First-principles data

Crystal; Space group; Functional; Unit cell volume (Z = 2) [Å³]
Mg-Sc-Hf compound MgScHf; P4/nmm, tetragonal; DFT (PBEsol); 133.3